Simulation summary

With DFT-r2SCAN, we obtain for TiMgLi2O4 (#7) a net magnetization of 0.00 μB/atom.
With r2SCAN+U, we obtain for CrFeO3 (#62) a net magnetization of 0.00 μB/atom.
With DFT-r2SCAN, we obtain for Al2SeO6 (#150) a net magnetization of 0.00 μB/atom.
With r2SCAN+rVV10, we obtain for AgRb6Cl8 (#148) a net magnetization of 0.07 μB/atom.
Calculations on RuCrY2O7 (#74) with r2SCAN+U yield a net magnetization of 0.00 μB/atom.
With DFT-r2SCAN, we obtain for Cu4NiMg5 (#123) a net magnetization of 0.03 μB/atom.
With DFT-HSE06, we obtain for Ga3Co4Ge (#123) (uniaxial [110] strain of +1%) a net magnetization of 0.43 μB/atom.
With DFT-r2SCAN, we obtain for SnZr2C MAX phase a net magnetization of 0.00 μB/atom.
With DFT-r2SCAN, we obtain for In2Ti6C (#225) a net magnetization of 0.59 μB/atom.
With DFT-r2SCAN, we obtain for InSc5 (#8) a net magnetization of 0.00 μB/atom.
With DFT (LDA), we obtain for CuNi7 (#225) (lattice fixed to that of Pd7Cu) a net magnetization of 0.50 μB/atom.
Calculations on Ni5Fe (#189) with DFT-HSE06 yield a net magnetization of 1.30 μB/atom.